tetragonal K2CsAsO4 (space group I-42m, tetragonal), +1% uniaxial strain along [110]
functional: DFT (PBEsol)
E_strain: 0.075 meV atom⁻¹
stress along the uniaxial loading direction (positive for tension): 0.135 GPa

monoclinic SnAg2BaS2Se2 (space group C2, monoclinic), -1% biaxial strain in the (001) plane
functional: PET-OMat-S+D3(BJ) (machine-learned potential)
E_strain: 0.876 meV atom⁻¹
average in-plane normal stress (+ tensile, − compressive): -0.530 GPa

6H-Ta2Ba4O9 (space group P63/m, hexagonal), +1.2% uniaxial strain along [1-100]
functional: DFT (PBEsol)
E_strain: 0.669 meV atom⁻¹
stress along the uniaxial loading direction (positive for tension): 1.110 GPa

monoclinic Li2SrGeS2Se2 (space group C2, monoclinic), +2% biaxial strain in the (001) plane
functional: MS0
E_strain: 4.478 meV atom⁻¹
average in-plane normal stress (+ tensile, − compressive): 1.641 GPa

orthorhombic potassium aurate (KAuO2) (space group Cmcm, orthorhombic), +0.75% biaxial strain in the (001) plane
functional: optB88-vdW
E_strain: 0.439 meV atom⁻¹
average in-plane normal stress (+ tensile, − compressive): 0.492 GPa

Ga2Al2NP3 (space group Cm), +2% biaxial strain in the (100) plane, other dimensions held
functional: PET-OMat-S (machine-learned potential)
E_strain: 9.786 meV atom⁻¹
average in-plane normal stress (+ tensile, − compressive): 4.209 GPa

trigonal CdPb5SeTe5 (space group P3m1, trigonal), -2.4% biaxial strain in the (0001) plane
functional: DFT (PBEsol)
E_strain: 7.482 meV atom⁻¹
average in-plane normal stress (+ tensile, − compressive): -1.603 GPa

monoclinic ordered Cs0.5Rb0.5AlS2 (space group C2, monoclinic), -1% uniaxial strain along [010]
functional: MACE-MPA-0 (machine-learned potential)
E_strain: 0.148 meV atom⁻¹
stress along the uniaxial loading direction (positive for tension): -0.156 GPa